Task: estimate the r2SCAN result for tetragonal Ti₄MnRh in #123.
Answer: worst-axis ρ0λ 89.9 ×10⁻¹⁶ Ω m²

Task: estimate the r²SCAN+rVV10 result for monoclinic PrDyYb₂S₆ in #11.
Answer: worst-axis ρ0λ 246 ×10⁻¹⁶ Ω m²

Task: estimate the r²SCAN+U result for monoclinic K₃Ag₂PuBr₉ in #12.
Answer: worst-axis ρ0λ 294 ×10⁻¹⁶ Ω m² and transport spin polarization Pt 95 %

Task: estimate the r2SCAN result for tetragonal CaIr₂GaAs in #129.
Answer: worst-axis ρ0λ 20.9 ×10⁻¹⁶ Ω m²

Q: What does r²SCAN+U give for rhombohedral CaMnIn₄O₈ in #160?
A: The worst-axis ρ0λ is 508 ×10⁻¹⁶ Ω m².

Task: estimate the r2SCAN result for hexagonal Y₃Ti₃Rh₉Si₂ in #189.
Answer: worst-axis ρ0λ 99.1 ×10⁻¹⁶ Ω m²

Task: estimate the r2SCAN result for Ca2Pt2Cu in Immm.
Answer: worst-axis ρ0λ 25.8 ×10⁻¹⁶ Ω m²

Q: What does r2SCAN give for orthorhombic TaIrB₃ in #63?
A: The worst-axis ρ0λ is 26.2 ×10⁻¹⁶ Ω m².

Q: What does r2SCAN give for monoclinic PdPt₂Sn₄ in #12?
A: The worst-axis ρ0λ is 22.3 ×10⁻¹⁶ Ω m².

Task: estimate the r2SCAN result for orthorhombic BaIn₆ in #63.
Answer: worst-axis ρ0λ 51.2 ×10⁻¹⁶ Ω m²

Task: estimate the r2SCAN result for orthorhombic Pd₃Pt₃Ga₂ in #47.
Answer: worst-axis ρ0λ 10.1 ×10⁻¹⁶ Ω m²

Task: estimate the r2SCAN result for Pd5Au4Al4 in I4/m.
Answer: worst-axis ρ0λ 16.3 ×10⁻¹⁶ Ω m²

Task: estimate the r2SCAN result for orthorhombic ScZrAl₂ in #38.
Answer: worst-axis ρ0λ 29.2 ×10⁻¹⁶ Ω m²

Task: estimate the r2SCAN result for La3Ag2Al in P4/mmm.
Answer: worst-axis ρ0λ 23.3 ×10⁻¹⁶ Ω m²

Task: estimate the r2SCAN result for tetragonal Rh₅Ga₄Sn in #123.
Answer: worst-axis ρ0λ 17.6 ×10⁻¹⁶ Ω m²

Q: What does r2SCAN give for orthorhombic Sc₃Zr₃In₂ in #47?
A: The worst-axis ρ0λ is 47.8 ×10⁻¹⁶ Ω m².

Q: What does r2SCAN give for tetragonal Y₂VIr₄Si₃ in #115?
A: The worst-axis ρ0λ is 32.2 ×10⁻¹⁶ Ω m² and the transport spin polarization Pt is -21 %.

Task: estimate the r2SCAN result for monoclinic MgSc₅S₆ in #12.
Answer: worst-axis ρ0λ 28.6 ×10⁻¹⁶ Ω m²

Task: estimate the r2SCAN result for Y2Zn3Si in Pmc21.
Answer: worst-axis ρ0λ 98.2 ×10⁻¹⁶ Ω m²

Q: What does r2SCAN give for orthorhombic ScCu in #63?
A: The worst-axis ρ0λ is 18.1 ×10⁻¹⁶ Ω m².

Q: What does r2SCAN give for tetragonal Y₂AuZn₇ in #115?
A: The worst-axis ρ0λ is 14.1 ×10⁻¹⁶ Ω m².

Task: estimate the r2SCAN result for Cr3AlB4 in Pmmm.
Answer: worst-axis ρ0λ 545 ×10⁻¹⁶ Ω m²